Calculated properties

Calculations on K2Na(NH2)3 [P42/m] with DFT-r2SCAN yield an elastic constant C11 of 31.6 GPa, an elastic constant C12 of 11.6 GPa, an elastic constant C13 of 12.2 GPa, an elastic constant C33 of 27.1 GPa, an elastic constant C44 of 9.8 GPa and an elastic constant C66 of 10.9 GPa.